First-principles data

According to r²SCAN, Au in Ag has a stacking-fault energy slope of 0.282 mJ/m² per at.%, a solute-free stacking fault energy of 18.212 mJ/m² and a misfit volume ΔV of 0.170 Å^3.